Compound & Space group & Method & Result \\
\hline
TbCo9Si4 & I4/mcm & DFT-r2SCAN & energy above the hull (EAH) 7 meV/atom; D(E_F) 0.34 per eV per atom; unenhanced Sommerfeld coefficient γ 11.1 mJ/(mol K²); volumetric mass density 7.89 g/cm^3; total magnetic moment without the 4f contribution 10.05 μB per formula unit \\
Sr2IrB10 & Pbam & DFT-r2SCAN & energy above the hull (EAH) 91 meV/atom; cohesive energy 6.06 eV/atom; D(E_F) 0.19 per eV per atom; unenhanced Sommerfeld coefficient γ 5.9 mJ/(mol K²); volumetric mass density 5.53 g/cm^3; energy of formation including the spin-orbit interaction -0.475 eV/atom \\
Mn2VS4 & P-1 & DFT-r2SCAN & energy above the hull (EAH) 42 meV/atom; cohesive energy 4.33 eV/atom; D(E_F) 0.19 per eV per atom; unenhanced Sommerfeld coefficient γ 3.08 mJ/(mol K²); volumetric mass density 3.92 g/cm^3 \\
ZrTi5Mn4 & P4/mmm & DFT-r2SCAN & energy above the hull (EAH) 30 meV/atom; cohesive energy 4.27 eV/atom; D(E_F) 0.97 per eV per atom; unenhanced Sommerfeld coefficient γ 22.8 mJ/(mol K²); volumetric mass density 6.11 g/cm^3 \\
Zr2TaRh & Cmmm & PBEsol+DMFT & electronic specific heat coefficient C_el/T 8.604 mJ/(mol K²) \\
ZnGa2TeSe3 & P1 & r²SCAN+rVV10 & isochoric molar heat capacity at 50 K 61.6 J/(mol K); isochoric molar heat capacity at 100 K 116.9 J/(mol K); isochoric molar heat capacity at 200 K 155.4 J/(mol K); isochoric molar heat capacity at 298 K 165.2 J/(mol K); isochoric molar heat capacity at 600 K 172.2 J/(mol K); isochoric molar heat capacity at 1000 K 173.6 J/(mol K) \\
TiV4S8 & P63/mmc & DFT-r2SCAN & energy above the hull (EAH) 76 meV/atom; cohesive energy 4.84 eV/atom; D(E_F) 0.26 per eV per atom; unenhanced Sommerfeld coefficient γ 8.1 mJ/(mol K²); volumetric mass density 3.90 g/cm^3 \\
SrCoIn6 & P4/mmm & DFT-r2SCAN & energy above the hull (EAH) 64 meV/atom; cohesive energy 2.81 eV/atom; D(E_F) 0.38 per eV per atom; unenhanced Sommerfeld coefficient γ 7.20 mJ/(mol K²); volumetric mass density 6.93 g/cm^3 \\
RuPt2Au & R-3m & PBEsol+DMFT & electronic specific heat coefficient C_el/T 12.556 mJ/(mol K²) \\
V2MoZn & Cmmm & DFT-r2SCAN & energy above the hull (EAH) 76 meV/atom; cohesive energy 4.16 eV/atom; D(E_F) 0.83 per eV per atom; unenhanced Sommerfeld coefficient γ 7.84 mJ/(mol K²); volumetric mass density 7.64 g/cm^3 \\
TiGaN2 & P4/mmm & DFT-PBEsol & average linear CTE at 300 K 9.837 ×10⁻⁶ K⁻¹; overall Grueneisen parameter (T = 300 K) 2.026; C_P(T = 300 K) 80.80 J/(mol K); entropy at 298.15 K 75.08 J/(mol K) \\
Ta4AlC2S & P-6m2 & DFT-r2SCAN & energy above the hull (EAH) 124 meV/atom; cohesive energy 7.37 eV/atom; D(E_F) 0.25 per eV per atom; unenhanced Sommerfeld coefficient γ 4.72 mJ/(mol K²); volumetric mass density 12 g/cm^3; energy of formation including the spin-orbit interaction -0.669 eV/atom \\
CuZr2O5 & Cmmm & PET-OMat, harmonic, at constant volume, on a structure that the potential relaxed and DFT didn't & constant-volume heat capacity C_V at 298 K (MLIP, harmonic approximation) 159.2 J/(mol K) \\
ScMgCo4B4 & P4/mmm & DFT-r2SCAN & energy above the hull (EAH) 21 meV/atom; cohesive energy 5.32 eV/atom; D(E_F) 0.45 per eV per atom; unenhanced Sommerfeld coefficient γ 10.7 mJ/(mol K²); volumetric mass density 5.86 g/cm^3 \\
dipotassium hexafluorozirconate (K2ZrF6) & C2/c & DFT-r2SCAN & vibrational entropy at 50 K 20.7 J/(mol K); vibrational entropy at 100 K 70.2 J/(mol K); vibrational entropy at 200 K 165.6 J/(mol K); vibrational entropy at 298 K 238.5 J/(mol K); vibrational entropy at 600 K 383.4 J/(mol K); vibrational entropy at 1000 K 495.0 J/(mol K) \\
HfSi2GeO8 & Cmmm & DFT-PBEsol & lowest zone-centre optic mode frequency (negative when imaginary) 82.89 cm-1; one-third of the trace of the high-frequency dielectric tensor 4.171; average linear CTE at 300 K 4.201 ×10⁻⁶ K⁻¹; overall Grueneisen parameter (T = 300 K) 1.067; C_P(T = 300 K) 203.3 J/(mol K); entropy at 298.15 K 165.2 J/(mol K) \\